Simulation summary

r²SCAN gives CuZn4S4Br (space group P213) a unit-cell volume of 808.8 Å³ and a number of formula units Z of 4.